monoclinic TlPH₂Se₂ in C2/m, no. 12 / r²SCAN+rVV10 / shortest P–H bond length: 1.41 Å / shortest P–Se bond length: 2.15 Å / shortest Tl–H bond length: 2.93 Å
monoclinic Rb₃LiTl₄Cl₈ (rubidium lithium thallium chloride) in C2/m, no. 12 / r²SCAN+rVV10 / shortest Li–Cl bond length: 2.77 Å / shortest Tl–Cl bond length: 3.14 Å / shortest Rb–Cl bond length: 3.17 Å
orthorhombic BaCr₂S₃ (barium chromium sulfide) in Cmcm, no. 63 / r²SCAN / shortest Cr–S bond length: 2.30 Å / shortest Ba–S bond length: 3.32 Å
PrZnSn in P63/mmc / r²SCAN / shortest Zn–Sn bond length: 2.70 Å / shortest Pr–Zn bond length: 3.07 Å / shortest Pr–Sn bond length: 3.29 Å